DFT results

Formula & Space group & Method & Result \\
\hline
trigonal TaTiC₂ & P3̄m1, trigonal & SevenNet-l3i5 (machine-learned potential) & unit cell volume (12 atoms) 128.9 Å³; volume per atom 10.75 Å³ \\
AlMo₂TiC₂ MAX phase & - & optPBE-vdW & cell volume (Z = 2) 147.6 Å³ \\
tetragonal Pt₄Si & P4/nmm, tetragonal & r2SCAN & cell volume V 153.9 Å³; number of formula units Z 2 \\
orthorhombic InNaK₂As₂ & Ibam, orthorhombic & r²SCAN+rVV10 & cell volume (Z = 4) 688.8 Å³ \\